First-principles data

formula, space group, system, functional, remark, result
Sc2Rh4Au2B, "I4/mmm, No. 139", -, PBEsol, -, lowest optical phonon at the zone centre (negative if imaginary) 76.45 cm⁻¹
MoTiAl2, P4/mmm, -, r²SCAN, "doubtful: differences from other cells or methods may come from unequal k-meshes, smearings or other settings", lowest optical phonon at the zone centre (negative if imaginary) 220.4 cm⁻¹
Li2BaCaAs2, "P-3m1, No. 164", keeping the Li2BaCaP2 lattice, r²SCAN, -, lowest optical phonon at the zone centre (negative if imaginary) 83.17 cm⁻¹
Al3NSb2, "I-4m2, No. 119", -, HSE06, -, lowest optical phonon at the zone centre (negative if imaginary) 52.26 cm⁻¹
Cd9Li, "P4/mmm, No. 123", keeping the Ag9Li lattice, r²SCAN, -, lowest optical phonon at the zone centre (negative if imaginary) 20.01 cm⁻¹
Mg2ZrPt3, "P4/mmm, No. 123", -, PBEsol, -, lowest optical phonon at the zone centre (negative if imaginary) 73.01 cm⁻¹; resistivity from phonons at 300 K (in the basal plane) 15.89 μΩ cm; resistivity from phonons at 300 K (along c) 13.88 μΩ cm; electron-phonon coupling constant λ 0.468; electrons' mean free path at 300 K 12.04 nm
Ba2SeH2, "I4/mmm, No. 139", +0.5% equibiaxial strain in (100), PET-OMat-S+D3(BJ) (machine-learned potential), -, lowest optical phonon at the zone centre (negative if imaginary) 67.80 cm⁻¹
Ca2Hf3O8, "C2/m, No. 12", applied [100]–[010] shear of +0.75%, PBEsol, -, lowest optical phonon at the zone centre (negative if imaginary) 86.15 cm⁻¹; mean electronic relative permittivity 3.903; long-wavelength refractive index (mean over directions) 1.976
2H-tin disulfide, "P-3m1, No. 164", applied [0001]–[11-20] shear of +1.5%, r²SCAN+D3(BJ), -, lowest optical phonon at the zone centre (negative if imaginary) 208.1 cm⁻¹
Al3B3As4Sb2, "P3m1, No. 156", +1.5% equibiaxial strain in (0001), SevenNet-l3i5+D3(BJ) (machine-learned potential), -, lowest optical phonon at the zone centre (negative if imaginary) 34.03 cm⁻¹
TiIr4Pt, "F-43m, No. 216", -, SevenNet-l3i5 (machine-learned potential), -, lowest optical phonon at the zone centre (negative if imaginary) -159.1 cm⁻¹
Ga3AlPAs3, "R3m, No. 160", "+2.4% biaxial strain parallel to (11-20), zero out-of-plane strain", HSE06, -, lowest optical phonon at the zone centre (negative if imaginary) 54.97 cm⁻¹